DFT results

crystal & functional & result \\
\hline
film of CuCl(110) (F-43m) on Dy$_{2}$O$_{3}$(110) (Ia-3) & r2SCAN+rVV10 & work per unit area to separate the interface into two free surfaces 1.18 J/m²; d$_{min}$ (film–substrate) 1.85 Å; interface dipole 2.69 eV \\
film of ZrS$_{2}$(0001) (P-3m1) on SrIn$_{2}$O$_{4}$(100) (Pnma) & r2SCAN+rVV10 & work per unit area to separate the interface into two free surfaces 0.95 J/m²; d$_{min}$ (film–substrate) 1.88 Å; interface dipole 2.63 eV \\
film of LiRhO$_{2}$(10-14) (R-3m) on Ge(110) (Fd-3m) & r2SCAN+rVV10 & work per unit area to separate the interface into two free surfaces 1.75 J/m²; d$_{min}$ (film–substrate) 1.89 Å; interface dipole -0.543 eV \\
film of MgMoN$_{2}$(10-10) (P6$_{3}$/mmc) on InGaN$_{2}$(100) (Pmc2$_{1}$) [wurtzite (11-20)] & r2SCAN+rVV10 & work per unit area to separate the interface into two free surfaces 1.56 J/m²; d$_{min}$ (film–substrate) 1.88 Å; interface dipole -0.58 eV \\
film of AlInN$_{2}$(100) (Pmc2$_{1}$) [wurtzite (11-20)] on NaCl(100) (Fm-3m) & r2SCAN+rVV10 & work per unit area to separate the interface into two free surfaces 1.10 J/m²; d$_{min}$ (film–substrate) 2.30 Å; interface dipole 2.31 eV \\
Pm-3m TmTl(111) on P63/mmc Ru(0001) & r2SCAN+rVV10 & work per unit area to separate the interface into two free surfaces 3.13 J/m²; d$_{min}$ (film–substrate) 2.67 Å; contact potential difference Φ(TmTl) − Φ(Ru) -2.01 eV \\
film of NdGa$_{2}$(0001) (P6/mmm) on Y$_{3}$Ge$_{4}$(001) (Cmcm) & r2SCAN+rVV10 & work per unit area to separate the interface into two free surfaces 2.15 J/m²; d$_{min}$ (film–substrate) 2.84 Å; contact potential difference Φ(NdGa$_{2}$) − Φ(Y$_{3}$Ge$_{4}$) -1.05 eV \\
film of GaS(0001) (P6$_{3}$/mmc) on InSb(111)A (F-43m) & r2SCAN+rVV10 & work per unit area to separate the interface into two free surfaces 0.25 J/m²; d$_{min}$ (film–substrate) 3.43 Å \\
film of RuAs$_{2}$(001) (Pnnm) on MoS$_{2}$(0001) (R3m) & r2SCAN+rVV10 & work per unit area to separate the interface into two free surfaces 0.741 J/m²; d$_{min}$ (film–substrate) 2.48 Å; interface dipole -0.455 eV \\
Pm-3m LaPd3(100) on Fm-3m Cu(100), fit 4 & r2SCAN+rVV10 & work per unit area to separate the interface into two free surfaces 3.50 J/m²; d$_{min}$ (film–substrate) 2.52 Å; contact potential difference Φ(LaPd$_{3}$) − Φ(Cu) 0.298 eV \\
film of FePt(001) (P4/mmm) on RuAl(100) (Pm-3m) & r2SCAN+rVV10 & work per unit area to separate the interface into two free surfaces 5.18 J/m²; d$_{min}$ (film–substrate) 2.41 Å; contact potential difference Φ(FePt) − Φ(RuAl) 0.00999 eV \\
Ia-3 AgSbF6(100) on R-3m AgInO2(01-12) & r2SCAN+rVV10 & work per unit area to separate the interface into two free surfaces 0.73 J/m²; d$_{min}$ (film–substrate) 2.35 Å; interface dipole -0.07 eV \\